Calculated properties

Formula  Space group  Functional  Remark  Result
Sc2HfNi4Ge4  Immm  DFT (r2SCAN)  -  conventional cell volume 325.6 Å³; number of atoms in the cell 22; volume per atom 14.80 Å³
trigonal GaCuO  No. 147  DFT (r2SCAN)  -  volume of the conventional unit cell (Z = 24) 794.2 Å³
orthorhombic La₂SeS₂  No. 62  hybrid DFT (HSE06)  -  volume of the conventional unit cell (20 atoms) 518.6 Å³; volume per atom 25.93 Å³
cubic MnBa₂TeO₆  No. 225  DFT (r2SCAN)  not the ground state  cell volume V (40 atoms) 556.1 Å³
orthorhombic GaInTe₂  No. 23  DFT (LDA)  -  unit cell volume 436.2 Å³; number of formula units Z 4
L12 Ni₃Pt  -  DFT (r2SCAN)  -  unit cell volume (Z = 1) 47.62 Å³; volume per atom 11.91 Å³
trigonal PtSeTe  No. 156  PET-OMAD-S (machine-learned potential)  -  cell volume (3 atoms) 65.92 Å³; volume per atom 21.97 Å³
tetragonal NiTaTi₂  No. 123  DFT-PBEsol  doubtful: it relaxed to a cell whose proportions differ from the given one's by over 8%  unit cell volume (Z = 1) 60.30 Å³